Simulation summary

Calculations on Li on Cd's site in Cd7ZnTe8 (F-43m) (site 24g at 0.0 0.25 0.25) with DFT-HSE06 yield a trap level E_t − E_v (0/-1) of 0.08 eV and a trap depth E_c − E_t (0/-1) of 1.53 eV. With r²SCAN+rVV10 with HSE06 band edges, we obtain for the Co(Mg) defect in tetragonal K2Mg2AsP (P4mm, #99) a trap level E_t − E_v (+1/0) of 0.31 eV, a trap depth E_c − E_t (+1/0) of 1.96 eV, a trap level E_t − E_v (0/-1) of 1.71 eV and a trap depth E_c − E_t (0/-1) of 0.56 eV. With r²SCAN with HSE06 band edges, we obtain for the V(Mg) defect in tetragonal Ag2MgGeO4 (I-4, #82) a trap level E_t − E_v (-1/-2) of 1.68 eV and a trap depth E_c − E_t (-1/-2) of 0.30 eV. Calculations on V on Ge's site in Sr5Ge2N6 (C2/c) with r²SCAN with HSE06 band edges (remark: further charges may be stable) yield a trap level E_t − E_v (+1/0) of 2.22 eV. Calculations on O vacancy in LaGaOS2 (Pbcm) with DFT-HSE06 (remark: further charges may be stable) yield a trap level E_t − E_v (0/-2) of 2.81 eV and a trap depth E_c − E_t (0/-2) of 0.23 eV. With r²SCAN with HSE06 band edges, we obtain for the V(Si) defect in alpha-Si3N4 (Wyckoff position 6c at (0.08, 0.51, 0)) (remark: further charges may be stable) a trap level E_t − E_v (-1/-2) of 2.25 eV, a trap depth E_c − E_t (-1/-2) of 3.88 eV, a trap level E_t − E_v (-2/-3) of 3.56 eV, a trap depth E_c − E_t (-2/-3) of 2.57 eV, a trap level E_t − E_v (-3/-4) of 4.07 eV and a trap depth E_c − E_t (-3/-4) of 2.07 eV. Calculations on the O(i) defect in beta-Ga2O3 (C2/m, #12) with r²SCAN with HSE06 band edges yield a trap level E_t − E_v (+1/0) of 1.36 eV, a trap depth E_c − E_t (+1/0) of 2.82 eV, a trap level E_t − E_v (0/-1) of 3.12 eV and a trap depth E_c − E_t (0/-1) of 1.06 eV. With DFT-HSE06, we obtain for a nearest-neighbor Cu(i)–C(O) pair in monoclinic HfO2 (remark: the host may rearrange around C_O–Cu_i(-3); a level of C_O–Cu_i may be missing) a trap level E_t − E_v (-1/-3) of 5.46 eV and a trap depth E_c − E_t (-1/-3) of 0.22 eV. With PBE0, we obtain for a nearest-neighbor H(i)–Ca(Al) pair in AlN a trap level E_t − E_v (+1/0) of 0.87 eV and a trap level E_t − E_v (0/-2) of 4.55 eV. Calculations on the Ge(i) defect in chalcopyrite CdGeP2 (I-42d, #122) with r²SCAN with HSE06 band edges (remark: further charges may be stable) yield a trap level E_t − E_v (+2/+1) of 0.73 eV, a trap depth E_c − E_t (+2/+1) of 0.94 eV, a trap level E_t − E_v (+1/0) of 0.81 eV and a trap depth E_c − E_t (+1/0) of 0.86 eV. With r²SCAN with HSE06 band edges, we obtain for the Ga(Si) defect in monoclinic Ti2Pt2SnSi (Pm, #6) (crystallographic site 1a located at 0.25, 0, 0.24) a trap level E_t − E_v (0/-1) of 0.03 eV and a trap depth E_c − E_t (0/-1) of 1.41 eV. Calculations on P on S's site in NaS2 (I-42d) (site 16e at 0.12 0.65 0.65) with DFT-HSE06 yield a trap level E_t − E_v (+1/0) of 0.77 eV, a trap depth E_c − E_t (+1/0) of 2.32 eV, a trap level E_t − E_v (0/-1) of 1.34 eV and a trap depth E_c − E_t (0/-1) of 1.76 eV. Calculations on the V(In) defect in orthorhombic InGa2N3 (Cmc21, #36) with r²SCAN with HSE06 band edges (remark: further charges may be stable) yield a trap level E_t − E_v (+3/0) of 0.65 eV, a trap depth E_c − E_t (+3/0) of 1.52 eV, a trap level E_t − E_v (0/-1) of 1.25 eV, a trap depth E_c − E_t (0/-1) of 0.91 eV, a trap level E_t − E_v (-1/-2) of 1.53 eV and a trap depth E_c − E_t (-1/-2) of 0.63 eV. Calculations on the Hf(Mg) defect in cubic MgZn7Se8 (F-43m, #216) with DFT-HSE06 (remark: further charges may be stable) yield a trap level E_t − E_v (+2/+1) of 1.74 eV and a trap depth E_c − E_t (+2/+1) of 0.75 eV. Calculations on the Ho(Pr) defect in rhombohedral CsPrS2 (R-3m, #166) with DFT-HSE06 (remark: 4f levels left out) yield a trap level E_t − E_v (+2/0) of 0.32 eV and a trap depth E_c − E_t (+2/0) of 2.69 eV. With DFT-HSE06, we obtain for the Tl(S) defect in triclinic Tl2SiS3 (P-1, #2) (2i position, fractional coordinates 0.13, 0.51, 0.23) (remark: further charges may be stable) a trap level E_t − E_v (-1/-2) of 2.63 eV and a trap depth E_c − E_t (-1/-2) of 0.01 eV. Calculations on the V(O) defect in cubic Ca6HfO8 (Fm-3m, #225) (atomic position 24e: 0.22, 0, 0) with DD-RSH-CAM (remark: further charges may be stable) yield a trap level E_t − E_v (+2/+1) of 3.96 eV, a trap depth E_c − E_t (+2/+1) of 3.82 eV, a trap level E_t − E_v (+1/0) of 5.42 eV and a trap depth E_c − E_t (+1/0) of 2.36 eV. Calculations on the Sn(Bi) defect in monoclinic AcBi3S6 (P21/m, #11) (atomic position 2e: 0.06, 0.25, 0.16) with r²SCAN+rVV10 with HSE06 band edges (remark: further charges may be stable) yield a trap level E_t − E_v (+1/-1) of 1.14 eV and a trap depth E_c − E_t (+1/-1) of 0.90 eV. With r²SCAN with HSE06 band edges, we obtain for Mg on Sc's site in ScVO4 (Cmcm) a trap level E_t − E_v (0/-1) of 0.92 eV and a trap depth E_c − E_t (0/-1) of 3.71 eV. With DFT-HSE06, we obtain for Ta on Hf's site in HfI4 (C2/c) a trap level E_t − E_v (+1/0) of 1.24 eV, a trap depth E_c − E_t (+1/0) of 1.62 eV, a trap level E_t − E_v (0/-1) of 2.39 eV and a trap depth E_c − E_t (0/-1) of 0.48 eV. With DFT-HSE06, we obtain for Na vacancy in NaBaPdH3 (P63/mmc) (remark: further charges may be stable) a trap level E_t − E_v (+1/-1) of 0.61 eV and a trap depth E_c − E_t (+1/-1) of 1.74 eV. With r²SCAN with HSE06 band edges, we obtain for the Si(Ga) defect in rhombohedral GaAlF6 (R-3, #148) (remark: further charges may be stable) a trap level E_t − E_v (+1/0) of 7.27 eV and a trap depth E_c − E_t (+1/0) of 1.65 eV. Calculations on the Cd(Rb) defect in rhombohedral Rb2Cd(SeO3)2 (R-3m, #166) with DFT-HSE06 yield a trap level E_t − E_v (+1/0) of 2.98 eV, a trap depth E_c − E_t (+1/0) of 2.46 eV, a trap level E_t − E_v (0/-1) of 3.36 eV and a trap depth E_c − E_t (0/-1) of 2.08 eV. With DFT-r2SCAN, we obtain for Sb on Si's site next to interstitial H in zinc-blende SiGe (F-43m) (an ordered alloy) (remark: Sb_Si–H_i(0) can rearrange into a lower defect; Sb_Si–H_i can rearrange into a lower defect) a trap level E_t − E_v (+2/0) of -0.10 eV. With DFT-HSE06, we obtain for Mg vacancy in Mg2HgCdSe4 (I-42m) (remark: further charges may be stable) a trap level E_t − E_v (+3/+2) of 0.02 eV, a trap depth E_c − E_t (+3/+2) of 1.96 eV, a trap level E_t − E_v (+2/0) of 0.64 eV, a trap depth E_c − E_t (+2/0) of 1.34 eV, a trap level E_t − E_v (0/-2) of 1.01 eV and a trap depth E_c − E_t (0/-2) of 0.97 eV. Calculations on the N(S) defect in tetragonal Cu2MgSiS4 (I-42m, #121) with DFT-HSE06 (remark: further charges may be stable) yield a trap level E_t − E_v (0/-1) of 0.65 eV and a trap depth E_c − E_t (0/-1) of 2.32 eV. Calculations on the La(Ca) defect in monoclinic CaCdSn2Se4 (P2/m, #10) with r²SCAN+rVV10 with HSE06 band edges yield a trap level E_t − E_v (+1/0) of 0.27 eV and a trap depth E_c − E_t (+1/0) of 0.00 eV. Calculations on Mg on Ga's site in CuPt-ordered Ga2AsP (R3m) (site 3a at 0 0 0.5) with r²SCAN with HSE06 band edges yield a trap level E_t − E_v (0/-1) of 0.04 eV and a trap depth E_c − E_t (0/-1) of 1.81 eV. Calculations on the V(O) defect in monoclinic Li2O2 (C2/m, #12) with r²SCAN with HSE06 band edges yield a trap level E_t − E_v (0/-1) of 2.62 eV and a trap depth E_c − E_t (0/-1) of 2.28 eV. Calculations on Mg on Ca's site in Ca2Mg(PO4)2·2H2O (P-1) with r²SCAN with HSE06 band edges (remark: further charges may be stable) yield a trap level E_t − E_v (+1/0) of 1.31 eV, a trap depth E_c − E_t (+1/0) of 6.16 eV and a trap level E_t − E_v (0/-2) of 7.32 eV. Calculations on the Cl(S) defect in monoclinic Rb2Ag4S3 (C2/m, #12) (4i position, fractional coordinates 0.36, 0, 0.46) with DFT-HSE06 yield a trap level E_t − E_v (+1/0) of 0.92 eV and a trap depth E_c − E_t (+1/0) of 0.02 eV. With DFT-r2SCAN, we obtain for a nearest-neighbor V(Mg)–V(Mg) pair in MgO (remark: v_Mg–v_Mg(-4) may not be converged) a trap level E_t − E_v (-3/-4) of 1.88 eV.